Simulation summary

PET-MAD-S 1.6 (machine-learned potential) predicts that O5SbTa (Pmc21) has a cell volume V of 216.6 Å³ and a number of formula units Z of 2.

r2SCAN gives In2Sb4SnZn (I-42m) a conventional cell volume (16 atoms) of 533.9 Å³ and a volume per atom of 33.37 Å³.